Within r2SCAN, SnPd5 [C2/m] is found to have a volume of the conventional unit cell (Z = 2) of 187.2 Å³ and a volume per atom of 15.60 Å³.

InBPSb [R3m] was studied in optB88-vdW, where its volume of the conventional unit cell (hexagonal axes) equals 273.4 Å³ and its number of atoms in the cell equals 12.